Within r²SCAN, Cu2P3O10 (P21/m) is found to have a field gradient Vzz (Cu) of 11.9 ×10²¹ V/m², a field gradient's asymmetry (Cu) of 0.81, a quadrupole coupling size (Cu) of 63.4 MHz and a highest NQR line (Cu) of 35.0 MHz. Within r²SCAN+U, trigonal TiSnNbO6 (P-31c, #163) is found to have a nearest neighbours (Ti–O) of 1.98 Å, a nearest neighbours (Nb–O) of 2.00 Å and a nearest neighbours (Sn–O) of 2.14 Å. Within HSE06, monoclinic CoSc6Te5 (C2/m, #12) is found to have a sizes of the largest moments within atomic spheres (Co) of 1.23 μB and a sizes of the largest moments within atomic spheres (Sc) of 0.16 μB. Within HSE06, the selenium 3d5/2 core state in tetragonal Nb5Se4 (I4/m, #87) is found to have a binding energy from the Fermi level of 54.78 eV. Within HSE06, the (011) surface of AsPO4 (Pnma) (ending in As over O, from the bulk band edges) is found to have a surface electron affinity of 2.44 eV. monoclinic Ba2IrGe2 (C2/m, #12) was studied in r²SCAN (remark: metallic, and in good metals electrons carry most of the heat), where its bulk over shear modulus equals 1.93, its longitudinal sound speed equals 3.01 km/s, its transverse sound speed equals 1.67 km/s, its mean sound speed equals 1.86 km/s, its Debye temperature equals 180 K and its minimum lattice thermal conductivity equals 0.38 W/(m K). trigonal MgCd5S4Te2 (P3m1, #156) was studied in MACE-MPA-0 (machine-learned potential), where its bulk modulus equals 42 GPa. Within r²SCAN, monoclinic Na3NpS4 (P2/c, #13) is found to have a volume of 22.6 Å³ per atom. AgPSe3 (C2/m) was studied in r²SCAN+rVV10 (remark: elastically unstable), where its elastic constant (C46) equals -0.2 GPa. Within r²SCAN+rVV10, monoclinic Y4GeTe4 (C2/m, #12) (at 300 K) is found to have a cubic forces at classical thermal displacements percent of harmonic of 18, a four phonon percent of heat carrying phonons scattering of 5 and a tunnelling percent of conductivity of 2. trigonal NiHfCl6 (P-31c, #163) was studied in HSE06, where its sizes of the largest moments within atomic spheres (Ni) equals 1.69 μB. tetragonal Zr3Mn2Zn (P4/mmm, #123) was studied in PBEsol+DMFT, where its largest lasting moment of a d shell in the paramagnet equals 0.495 μB, its largest instantaneous moment of a d shell equals 1.922 μB and its mass enhancement of the quasiparticles equals 1.350.